Compound  Symmetry  Method  Remark  Result  expt.
ThSe  Fm-3m, #225  r²SCAN+rVV10  -  energy above hull 7 meV/atom; cohesive energy 6.27 eV/atom; states at Fermi level 0.71 per eV per atom; unenhanced Sommerfeld coefficient 3.32 mJ/(mol K²); density 9.95 g/cm³; formation energy with spin-orbit coupling -1.726 eV/atom  density 10.18 g/cm³ (NaCl type, X-ray density, X-ray diffraction)
SrCu4Sb2  R-3m, #166  r2SCAN meta-GGA  -  energy above hull 64 meV/atom; cohesive energy 3.50 eV/atom; states at Fermi level 0.28 per eV per atom; unenhanced Sommerfeld coefficient 4.62 mJ/(mol K²); density 7.15 g/cm³; formation energy with spin-orbit coupling -0.294 eV/atom  -
TaZrWMo  F-43m, #216  r2SCAN meta-GGA  -  lowest optical phonon at the zone centre (negative if imaginary) 152.0 cm⁻¹; mean linear thermal expansion coefficient at 300 K 6.698 10⁻⁶/K; mean Grüneisen parameter at 300 K 1.763; heat capacity at constant pressure at 300 K 99.52 J/(mol K); entropy at 298.15 K 144.92 J/(mol K)  -
In9Ga2Sn  P4/mmm  r2SCAN meta-GGA  -  cohesive energy 2.48 eV/atom; states at Fermi level 0.43 per eV per atom; unenhanced Sommerfeld coefficient 12.2 mJ/(mol K²); density 7.13 g/cm³; formation energy with spin-orbit coupling 0.061 eV/atom  -
SmMn2Ge2  I4/mmm  r2SCAN meta-GGA  -  energy above hull 0.0 meV/atom; states at Fermi level 0.47 per eV per atom; unenhanced Sommerfeld coefficient 5.50 mJ/(mol K²); density 7.25 g/cm³; net moment without 4f moments 0.00 μB per formula unit  -
2H-NbSe2  P63/mmc  r²SCAN+rVV10  -  isochoric heat capacity (50 K) 18.3 J/(mol K); isochoric heat capacity (100 K) 45.0 J/(mol K); isochoric heat capacity (200 K) 64.8 J/(mol K); isochoric heat capacity (298 K) 69.9 J/(mol K); isochoric heat capacity (600 K) 73.5 J/(mol K); isochoric heat capacity (1000 K) 74.4 J/(mol K)  heat capacity 73.52 J/(mol K) (298.15 K)
ZrNbCo  Ima2, #46  r2SCAN meta-GGA  -  energy above hull 122 meV/atom; cohesive energy 5.71 eV/atom; states at Fermi level 1.00 per eV per atom; unenhanced Sommerfeld coefficient 7.05 mJ/(mol K²); density 8.08 g/cm³  -
HoIrSi3  I4mm, #107  r2SCAN meta-GGA  4f levels left out  energy above hull 15 meV/atom; states at Fermi level 0.24 per eV per atom; unenhanced Sommerfeld coefficient 2.85 mJ/(mol K²); density 8.69 g/cm³; formation energy with spin-orbit coupling -0.815 eV/atom  -
a-In24.4Sn9.2Ga4.6O61.8  -  r²SCAN+rVV10  a learned potential made the glass  vibrational entropy at 300 K 2.57 k_B per atom; zero-point energy 63.6 meV/atom  -
KHf2S4  P2/m  r²SCAN+rVV10  -  energy above hull 0.0 meV/atom; cohesive energy 5.62 eV/atom; states at Fermi level 0.31 per eV per atom; unenhanced Sommerfeld coefficient 5.11 mJ/(mol K²); density 5.07 g/cm³; formation energy with spin-orbit coupling -1.813 eV/atom  -
Mn6N  P-31m  PBEsol+DMFT  -  electronic heat capacity coefficient γ 29.491 mJ/(mol K²)  -
Na2MnNpTe4  P2/m  r²SCAN+rVV10  -  energy above hull 47 meV/atom; cohesive energy 3.58 eV/atom; states at Fermi level 0.35 per eV per atom; unenhanced Sommerfeld coefficient 6.72 mJ/(mol K²); density 5.88 g/cm³; formation energy with spin-orbit coupling -0.978 eV/atom  -
Cs2V5O13  I4mm, #107  r²SCAN+U  -  isochoric heat capacity (50 K) 114 J/(mol K); isochoric heat capacity (100 K) 200 J/(mol K); isochoric heat capacity (200 K) 310 J/(mol K); isochoric heat capacity (298 K) 370 J/(mol K); isochoric heat capacity (600 K) 450 J/(mol K); isochoric heat capacity (1000 K) 480 J/(mol K)  -
Cs2U2TiS6  C2/m, #12  r²SCAN+rVV10  -  energy above hull 51 meV/atom; cohesive energy 5.08 eV/atom; states at Fermi level 0.30 per eV per atom; unenhanced Sommerfeld coefficient 7.7 mJ/(mol K²); density 5.04 g/cm³; formation energy with spin-orbit coupling -1.723 eV/atom  -
CaRhGe2  Cmcm  r2SCAN meta-GGA  -  energy above hull 62 meV/atom; cohesive energy 4.51 eV/atom; states at Fermi level 0.42 per eV per atom; unenhanced Sommerfeld coefficient 4.00 mJ/(mol K²); density 6.05 g/cm³  -
La2ScPt4Ge3  P-4m2, #115  r2SCAN meta-GGA  -  energy above hull 76 meV/atom; cohesive energy 5.71 eV/atom; states at Fermi level 0.78 per eV per atom; unenhanced Sommerfeld coefficient 18.4 mJ/(mol K²); density 10.91 g/cm³; formation energy with spin-orbit coupling -1.075 eV/atom  -